DFT results

Formula & Space group & Method & Remark & Result \\
\hline
LuCo2In & Pmma & PBEsol & another spin order may be lower & magnetic moment 2.15 μB/formula unit \\
Co2Ni3Al3 & #38 & r2SCAN & another spin order may be lower & net moment 2.36 μB/formula unit \\
CaMgPd & #62 & r2SCAN & - & total magnetic moment 0.00 μB per formula unit \\
TiMnCu4Ga2 & #123 & r2SCAN & - & magnetic moment 4.1 μB per formula unit \\
gamma′-tetranickel nitride & - & LDA & - & magnetic moment per formula unit 1.44 μB \\
TlAsS2 & #148 & HSE06 & - & total spin moment per formula unit 0.00 μB \\
TiPdCu2 & #59 & r²SCAN+rVV10 & - & total magnetic moment 0.00 μB per formula unit \\
PbVSe3 & Pm-3m & r²SCAN+rVV10 & not the ground state; doubtful & magnetic moment 1.17 μB/formula unit \\
Zn5TeSe4 & #119 & r2SCAN & - & total magnetic moment 0.00 μB/formula unit \\
scheelite gadolinium arsenate & - & r2SCAN & other calculations of this phase find no net moment & net magnetic moment 7.00 μB/formula unit \\
Eu2Cu2In & #71 & HSE06 & another spin order may be lower & total spin moment per formula unit 14.43 μB \\
Ca3PbSe4 & Pmmm & r2SCAN & - & total spin moment 0.00 μB per formula unit \\
Rb2NaMoF6 & #123 & r²SCAN+U & - & net magnetic moment 0.00 μB per formula unit \\
TlIn3 & P4/mmm & r2SCAN & - & magnetic moment 0.00 μB/formula unit \\
VSn3S7Se & #156 & HSE06 & another spin order may be lower & magnetic moment 1.00 μB/formula unit \\
europium oxyfluoride & #129 & r2SCAN & - & total spin moment 6.0 μB per formula unit \\
Tl3VO4 & I-43m & r2SCAN & - & net moment per formula unit 0.00 μB \\
CrNi12Zn3 & #123 & r2SCAN & - & magnetic moment per formula unit 2.52 μB \\
Fe3GaN & #63 & r2SCAN & - & net magnetic moment 6.71 μB per formula unit \\
Ba3Ta6Si4O26 & #189 & r2SCAN & - & magnetic moment per formula unit 0.00 μB \\
Li4Fe3Ti3Sn2O16 & #8 & r²SCAN+U & - & magnetic moment 0.00 μB/formula unit \\
CsPtCuC4 & #67 & r²SCAN+rVV10 & - & magnetic moment 0.00 μB per formula unit \\
CaYS2 & #129 & r2SCAN & - & magnetic moment 0.00 μB/formula unit \\
Sr2CrNpO6 & #2 & r²SCAN+U & - & total magnetic moment 0.00 μB/formula unit \\
K5V3F20 & P21/c & r²SCAN+rVV10 & - & total spin moment 0.00 μB per formula unit \\
CsCuZnSe2 & #66 & r²SCAN+rVV10 & - & total spin moment 0.00 μB/formula unit \\
Mo2InGaO6 & #6 & optPBE-vdW & another spin order may be lower & magnetic moment 3.82 μB per formula unit \\
barium nickelate & #186 & PBE & - & net magnetic moment 0.00 μB per formula unit \\
silver metavanadate & #161 & r²SCAN+rVV10 & - & magnetic moment 0.00 μB/formula unit \\
gadolinium hexaboride & #221 & AM05 & in its own antiferromagnetic order & magnetic moment 0.00 μB per formula unit \\
SrCo3 & #166 & PBEsol & another spin order may be lower & magnetic moment 3.89 μB per formula unit \\
CaCu5-type LaCo5 & - & revTPSS & - & total magnetic moment per formula unit 7.33 μB \\